Simulation summary

compound & space group & functional & result \\
\hline
Sr2La4Bi3O2 & I4/mmm & r2SCAN+rVV10 & formation energy -1.87 eV per atom \\
orthorhombic ordered Mg₀.₅Hg₀.₅S & No. 33 & r2SCAN & electron Frohlich coupling 1.05; electron polaron binding 30 meV; electron polaron mass 0.26 m_e; hole Frohlich coupling 2.47; hole polaron binding 71 meV; hole polaron mass 2.3 m_e \\